Computed values

- matlockite-type barium chloride fluoride, conduction-band electrons: HSE06 + SOC maximum S²σ/τ at room temperature 3.3 ×10¹⁰ W/(m K² s), maximum S²σ/τ at 600 K 9.3 ×10¹⁰ W/(m K² s), maximum S²σ/τ at 900 K 17 ×10¹⁰ W/(m K² s)